Task: estimate the r2SCAN result for In₄NP₂As in Pm, #6.
Answer: unit cell volume 187.5 Å³ and number of formula units Z 1

Q: What does PBE give for WSiC₂ in Pm, #6?
A: The unit cell volume is 236.1 Å³ and the number of atoms in the cell is 20.